Computed values

Rh2As2TeSe (P21) by DFT-HSE06 => unit cell volume (12 atoms) 221.8 Å³
SiO2 (C2/m, monoclinic) by DFT (LDA) => cell volume V (24 atoms) 213.3 Å³, volume per atom 8.886 Å³
ScNi7O12 (Im-3, cubic) by N12 (remark: doubtful) => conventional cell volume 348.5 Å³, number of atoms in the cell 40
SrRh2B2N (I4/mmm, tetragonal) by DFT-HSE06 => unit cell volume (12 atoms) 148.9 Å³
Rb2PdC2 (P-3m1, trigonal) by DFT-PBE => unit cell volume 138.2 Å³, number of formula units Z 1, volume per atom 27.65 Å³
CsCuPaTe3 (Cmcm, orthorhombic) by r2SCAN+rVV10 => unit cell volume (24 atoms) 843.8 Å³
TiSn2S4Se2 (C2/m, monoclinic) by rev-vdW-DF2 => unit cell volume (Z = 2) 409.3 Å³
Zr6RuOs2 (I4/mcm, tetragonal) by DFT-r2SCAN => cell volume (Z = 4) 736.6 Å³
Mg2PN3 (Cc, monoclinic) by DFT-r2SCAN => unit-cell volume 261.1 Å³, number of formula units Z 4
Fe11O16 (R-3m) by r2SCAN+U => unit cell volume (hexagonal axes, 81 atoms) 882.9 Å³, volume per atom 10.90 Å³
Rb2Cd2O3 (P2_1/c, monoclinic) by DFT-r2SCAN => volume of the conventional unit cell 271.9 Å³, number of atoms in the cell 14
2H-MoS2 (P6_3/mmc, hexagonal) by r2SCAN+D4 => conventional cell volume (Z = 2) 109.0 Å³
Nb4W3Mo (Pmmm) by DFT-r2SCAN => unit cell volume 134.2 Å³, number of formula units Z 1, volume per atom 16.77 Å³
ZrFePo (F-43m) by DFT-r2SCAN => volume of the conventional unit cell 238.4 Å³, number of formula units Z 4
CaPbMo2O8 (I-4) by DFT-HSE06 => conventional cell volume 340.4 Å³, number of formula units Z 2
FePd2Co2Pt4 (Cm, monoclinic) by PET-OMat-S (machine-learned potential) => unit cell volume 256.8 Å³, number of formula units Z 2